First-principles data

Compound	Symmetry	Case	Method	Interfacial adhesion work W_adh with Cu(001) at the r²SCAN+rVV10 level [J m⁻²]
DyScRu2Os2Si2C2	Amm2	partner: Cu(001), face: (1 0 0)	r2SCAN+rVV10	3.78